trigonal TiS2(0001) covered by orthorhombic SrCaSi(100) by r2SCAN+rVV10 → ideal work of separation (W_sep) 1.33 J/m2, shortest film–substrate distance 2.72 Å, interfacial dipole -3.72 eV
P6/mmm YbSi2(11-20) on R-3m RbLuSe2(0001) by r2SCAN+rVV10 (remark: this method failed a lab check: work of separation) → ideal work of separation (W_sep) 0.45 J/m2
P63/mmc AuSn(10-10) on P21/c Pb2O3(10-1) by r2SCAN+rVV10 (remark: this method failed a lab check: work of separation) → ideal work of separation (W_sep) 1.50 J/m2
cubic PdCu3(110) covered by hexagonal MnSb(10-10) by r2SCAN+rVV10 → ideal work of separation (W_sep) 2.30 J/m2, shortest film–substrate distance 2.45 Å, contact potential V_c 0.225 eV
orthorhombic MgGeN2(010) covered by hexagonal ZnO(11-20) by r2SCAN+rVV10 → ideal work of separation (W_sep) 3.42 J/m2, shortest film–substrate distance 1.87 Å, interfacial dipole 0.395 eV
P63/mmc Ta4AlC3(0001) on Pm-3m YAg(100) by r2SCAN+rVV10 → ideal work of separation (W_sep) 3.07 J/m2, shortest film–substrate distance 2.63 Å, contact potential V_c 0.88 eV
cubic RuAl(111) covered by hexagonal YGa2(0001) by r2SCAN+rVV10 → ideal work of separation (W_sep) 5.06 J/m2, shortest film–substrate distance 2.50 Å, contact potential V_c -0.35 eV
B1 MgO(100) covered by cubic LaSn3(100) by r2SCAN+rVV10 (remark: this method failed a lab check: work of separation) → ideal work of separation (W_sep) 0.594 J/m2
chalcopyrite CuBS2(110) covered by monoclinic La2SiO5(010) by r2SCAN+rVV10 → ideal work of separation (W_sep) 0.71 J/m2, shortest film–substrate distance 1.42 Å, interfacial dipole -0.84 eV
t-ZrO2(001) covered by cubic SrN2O6(100) by r2SCAN+rVV10 → ideal work of separation (W_sep) 0.65 J/m2, shortest film–substrate distance 2.42 Å, interfacial dipole 0.11 eV
monoclinic LuTaO4(010) covered by rhombohedral B6As(10-11) by r2SCAN+rVV10 → ideal work of separation (W_sep) 1.24 J/m2, shortest film–substrate distance 1.48 Å, interfacial dipole 1.19 eV
cubic Sc2O3(110) covered by cubic Ni3Ge(110) by r2SCAN+rVV10 (remark: this method failed a lab check: work of separation) → ideal work of separation (W_sep) 2.38 J/m2
rhombohedral Fe2O3(01-12) covered by C49 ZrSi2(010) by r2SCAN+rVV10 (remark: this method failed a lab check: work of separation) → ideal work of separation (W_sep) 3.03 J/m2
tetragonal CuAlS2(110) covered by B1 MgO(100) by r2SCAN+rVV10 → ideal work of separation (W_sep) 0.572 J/m2, shortest film–substrate distance 1.79 Å, interfacial dipole -1.32 eV
tetragonal Ti5Te4(100) covered by body-centered cubic Na(110) by r2SCAN+rVV10 → ideal work of separation (W_sep) 0.491 J/m2, shortest film–substrate distance 3.16 Å, contact potential V_c -0.861 eV
hexagonal La(0001) covered by hexagonal ZrNi3(10-10) by r2SCAN+rVV10 → ideal work of separation (W_sep) 3.28 J/m2, shortest film–substrate distance 2.51 Å, contact potential V_c 1.52 eV
trigonal SiO2(01-11) covered by cubic RuSi(100), coincidence cell 3 by r2SCAN+rVV10 → ideal work of separation (W_sep) 1.13 J/m2, shortest film–substrate distance 1.69 Å, interfacial dipole -0.536 eV
inverse perovskite Ti3AlN(110) covered by MgCu2-type YNi2(110) by r2SCAN+rVV10 → ideal work of separation (W_sep) 4.43 J/m2, shortest film–substrate distance 2.46 Å, contact potential V_c 0.60 eV
Cr(110) on a TiAl-ended antiperovskite-structured Ti3AlN(111) substrate by r2SCAN+rVV10 → separation work 4.62 J/m2, min(W_sep, 2γ_metal) 4.62 J/m2, contact angle 61.6 °, interface distance d_int 2.21 Å
rhombohedral AgScO2(0001) covered by tetragonal AlInP2(112) [zincblende (110)] by r2SCAN+rVV10 → ideal work of separation (W_sep) 1.68 J/m2, shortest film–substrate distance 1.80 Å, interfacial dipole 2.39 eV
orthorhombic Ti9Se2(010) covered by fcc Ni(100) by r2SCAN+rVV10 → ideal work of separation (W_sep) 3.87 J/m2, shortest film–substrate distance 2.34 Å, contact potential V_c 1.06 eV
Im-3m Ta(100) on R-3m TlBiTe2(10-14) by r2SCAN+rVV10 (remark: this method failed a lab check: work of separation) → ideal work of separation (W_sep) 2.79 J/m2
monoclinic Y2GeO5(10-1) covered by cubic CaO(100) by r2SCAN+rVV10 → ideal work of separation (W_sep) 0.95 J/m2, shortest film–substrate distance 2.25 Å, interfacial dipole -1.56 eV
bixbyite Gd2O3(110) covered by cubic Si(110) by r2SCAN+rVV10 → ideal work of separation (W_sep) 2.04 J/m2, shortest film–substrate distance 1.71 Å, interfacial dipole 3.53 eV
orthorhombic SiS2(100) covered by rhombohedral PdCoO2(0001) by r2SCAN+rVV10 (remark: this method failed a lab check: work of separation) → ideal work of separation (W_sep) 2.28 J/m2
orthorhombic Ag2O3(010) covered by cubic Xe(110) by r2SCAN+rVV10 → ideal work of separation (W_sep) 0.245 J/m2, shortest film–substrate distance 2.92 Å, interfacial dipole -0.760 eV
Fm-3m TaC(100) on P42/mnm MgF2(110) by r2SCAN+rVV10 (remark: this method failed a lab check: work of separation) → ideal work of separation (W_sep) 0.84 J/m2
orthorhombic MoP2(010) covered by hexagonal YCu5(10-10) by r2SCAN+rVV10 → ideal work of separation (W_sep) 2.74 J/m2, shortest film–substrate distance 2.10 Å, contact potential V_c -1.53 eV
hexagonal AlN(10-10) covered by orthorhombic Ru4Si3(001) by r2SCAN+rVV10 (remark: this method failed a lab check: work of separation) → ideal work of separation (W_sep) 2.57 J/m2
3C-Ag(111) covered by cubic TiW(111) [bcc (111)] by r2SCAN+rVV10 → ideal work of separation (W_sep) 2.71 J/m2, shortest film–substrate distance 2.68 Å, contact potential V_c -1.23 eV
hexagonal MgB2(10-11) covered by orthorhombic Ru2Si(010) by r2SCAN+rVV10 → ideal work of separation (W_sep) 3.59 J/m2, shortest film–substrate distance 2.03 Å, contact potential V_c 1.24 eV
P-31m InSiTe3(0001) on P63/mmc MoTe2(0001) by r2SCAN+rVV10 → ideal work of separation (W_sep) 0.266 J/m2, shortest film–substrate distance 3.83 Å, interfacial dipole 0.0154 eV